Computed values

1. monoclinic LiCe2O2S2 [C2/m]: hybrid DFT (HSE06) calculated minimum direct band gap 0.28 eV
2. 9R-barium manganite, (10-11) surface plane, terminated by half a layer of BaO, with Ba beneath, from the bulk band edges: r²SCAN+U conduction band minimum below the vacuum level 2.06 eV
3. SmRuGe [P4/nmm]: DFT (r2SCAN) E_form -0.75 eV per atom
4. trigonal In5BiSe [P-3m1]: r²SCAN+rVV10 E_form -0.10 eV per atom
5. InTaSe2 [P-6m2]: r²SCAN+rVV10 calculated E_gap 0.00 eV
6. Ca4Ir0.5Pd0.5O6 [R-3c], random solid solution: hybrid DFT (HSE06) calculated E_gap 1.47 eV
7. orthorhombic La3ScGe2 [Immm]: DFT (r2SCAN) E_form -0.72 eV per atom
8. tetragonal Mo5B3 [I4/mcm]: r²SCAN+DMFT at 600 K with a fixed double counting, paramagnetic charge gap of the paramagnetic DMFT solution 0.0 eV, ratio of the DMFT effective mass to the band mass 1.10, electronic specific heat coefficient γ per formula unit from dynamical mean-field theory 9.0 mJ/(mol K²), maximum instantaneous local moment along a single axis (DMFT) 1.72 Bohr magnetons, largest screened local moment along one axis from paramagnetic DMFT 0.10 Bohr magnetons
9. cubic CuMn2Se2S2 [F-43m]: DFT (r2SCAN) zz component of the Mn electric-field-gradient tensor in its principal axis system 0.02 ×10²¹ V/m², zz component of the Se electric-field-gradient tensor in its principal axis system -1.12 ×10²¹ V/m², EFG asymmetry parameter η at the Se site 0.00, zz component of the S electric-field-gradient tensor in its principal axis system 1.93 ×10²¹ V/m², EFG asymmetry parameter η at the S site 0.00, absolute value of eQV_zz/h at the sulfur nucleus 3.24 MHz
10. tetragonal CoPdGa2 [P4/mmm]: DFT (r2SCAN) Bader partial charge averaged over Co sites -0.29 e, Bader partial charge averaged over Pd sites -0.56 e, Bader partial charge averaged over Ga sites 0.42 e
11. tetragonal CaBi2O6 [P4_2/mnm]: DFT (r2SCAN) mean Ca Bader volume 11.3 Å^3, mean Bi Bader volume 13.0 Å^3, mean O Bader volume 14.9 Å^3
12. monoclinic SrPt2InSn [P2_1/m]: DFT (r2SCAN) bare Drude plasma energy 4.24 eV, smallest principal Drude plasma energy ħω_p 3.44 eV, energy of the lowest-lying plasmon 11.92 eV, −Re(ε)/Im(ε) at a wavelength of 633 nm 0.70, solar absorptance at zero transmittance 35 %, luminous transmittance of a 10 nm thick film 33 %
13. orthorhombic Pa2S3 [Pnma]: DFT (r2SCAN) Bader partial charge averaged over Pa sites 1.91 e, Bader partial charge averaged over S sites -1.27 e
14. trigonal Fr2Ga2Sb2O7 [P-3m1]: DFT (r2SCAN) minimum Ga–O interatomic distance 1.78 angstrom, minimum Sb–O interatomic distance 1.96 angstrom, minimum Fr–O interatomic distance 3.18 angstrom
15. Ca2Ni4Ge3P [P-4m2]: DFT (r2SCAN) CIE L* 77, colour parameter a* 0.00, CIELAB b* 12, colour coordinate C* (CIELAB) 12
16. tetragonal Y2RuZn4 [P4/nmm]: DFT (r2SCAN) CIE L* 79, colour parameter a* 4, CIELAB b* -1, colour coordinate C* (CIELAB) 4
17. tetragonal BaSr2CaCu [P4/mmm]: DFT (r2SCAN) EFG asymmetry parameter η at the Ca site 0.00, absolute value of eQV_zz/h at the calcium nucleus 2.77 MHz, Ca NQR frequency ν_NQR (highest line) 0.594 MHz, zz component of the Cu electric-field-gradient tensor in its principal axis system -0.18 ×10²¹ V/m², EFG asymmetry parameter η at the Cu site 0.00, absolute value of eQV_zz/h at the copper nucleus 0.972 MHz
18. tetragonal CuHg2GaS4 [I-4], holes in the valence band: r²SCAN with spin–orbit coupling (remark: The undoped crystal's own electrons and holes change the coefficient by 10 μV/K or more up to 10¹⁸ per cm³ at 300 K, up to 10²⁰ at 600 K and up to 10²⁰ at 900 K, and the second set's often at heavier doping and lower temperature too. Those values, of which some even have their sign reversed, hang on the gap, and on giving electrons and holes the same relaxation time. r2SCAN usually makes a gap too narrow. HSE06 gives these bands a gap of 0.97 eV) thermopower S with 1e+18 carriers/cm³ at 900 K -89 uV/K, thermopower S with 1e+19 carriers/cm³ at 900 K -45 uV/K, thermopower S with 1e+20 carriers/cm³ at 900 K 269 uV/K, thermopower S with 1e+21 carriers/cm³ at 900 K 176 uV/K
19. tetragonal CaIrN [P4_2/mmc]: DFT (r2SCAN) per-atom electron population of the occupied Ir(5d) states 7.7, mean energy of the filled iridium 5d states measured from the Fermi level -2.66 eV, per-atom electron population of the occupied N(2p) states 4.3, mean energy of the filled nitrogen 2p states measured from the Fermi level -5.16 eV
20. tetragonal B2AsP [P-4m2]: DFT (r2SCAN) modulus of rigidity (G) 154 GPa, E-modulus 347 GPa, Poisson ratio (ν) 0.13, density 4.19 g/cm³, bulk modulus 155 GPa, universal anisotropy index A^U 0.13
21. cubic Sc4CoPd3Bi4 [P-43m], double counting: fixed, bands: pbesol, kelvin: 600: PBEsol+DMFT at 600 K with a fixed double counting magnetic-ion contribution to the states at the poorer edge of the DMFT gap (0 if there is no gap or a wide band sets it) 0.00 %
22. MgSn2O5 [Cmcm]: the RPA on formation and cohesion (on r²SCAN's orbitals) (remark: from white Sn) energy of formation from the elements within the RPA -2.18 eV per atom
23. Ca3Cr on amorphous HfO2: DFT (r2SCAN) (remark: a learned potential made the glass; this method failed a lab check: effective work function on HfO₂) metal gate effective work function 3.25 eV
24. monoclinic LiCuCl4 [P2_1/c]: r²SCAN+rVV10 shifted to the HSE06 gap refractive index for 589 nm light polarised parallel to the b-axis 3.07, refractive index along c* at a wavelength of 589 nm 3.69, RI at 589 nm (along a) 4.11
25. rhombohedral MnTi3(PO4)6 [R3]: hybrid DFT (HSE06) calculated E_gap 0.58 eV
26. trigonal SiSb4Te7 [P-3m1]: GW (G0W0@HSE06) (remark: doubtful) calculated E_gap 0.50 eV
27. wurtzite gallium phosphide [P6_3mc], ε_[11-20] = +1.6%, uniaxial: PBEsol on HSE06 bands with spin–orbit coupling isotropic average of the electron mobility at T = 300 K 277.3 cm2/V·s, longitudinal electron mobility (parallel to stress, 300 K) 597.0 cm2/V·s, average electron mobility perpendicular to the stress at 300 K 117.5 cm2/V·s, directionally averaged hole mobility at 300 K 361.1 cm2/V·s, 300 K mobility of holes in the loading direction 193.1 cm2/V·s, mean hole mobility transverse to the applied stress at 300 K 445.1 cm2/V·s [expt.: unstrained GaP (phase not stated): hole mobility 150 cm²/(V s) (298 K, intrinsic, nominal value); unstrained GaP (zincblende, F-43m): electron mobility 200 cm²/(V s) (300 K)]
28. monoclinic RbNpSn2Br8 [P2/m]: r²SCAN+rVV10 valence-band effective DOS at 300 K 1.8e+20 per cm³, VB1–VB2 splitting in the spin channel of the VBM 0.04 eV, E_VBM − E_VBM(opposite spin) 0.91 eV
29. hexagonal NaBeAs [P6_3/mmc]: DFT (r2SCAN) modulus of rigidity (G) 38 GPa, E-modulus 89 GPa
30. Hf2Co5AlB2 [P4/mbm]: DFT (r2SCAN) E_form -0.55 eV per atom
31. triclinic C14H26MnO20S2 [P-1]: r²SCAN+U+rVV10 Bader partial charge averaged over Mn sites 1.63 e, Bader partial charge averaged over H sites 0.52 e, Bader partial charge averaged over C sites 0.30 e, Bader partial charge averaged over O sites -1.30 e, Bader partial charge averaged over S sites 3.37 e
32. tetragonal La2NiO4 [P4_2/ncm], (001) surface plane, terminated by 2 O, with 2 La beneath: r²SCAN+U sphere-integrated magnetic moment of the topmost nickel atoms 1.62 Bohr magnetons